Computed values

formula	symmetry	functional	result
Sr$_4$RhZn$_3$	Pmm2	r²SCAN	unit-cell volume 238.2 Å³; number of atoms in the cell 8
Ba$_2$CaBr$_6$	I4/m	r2SCAN+rVV10	unit cell volume 592.4 Å³; number of formula units Z 2; volume per atom 32.91 Å³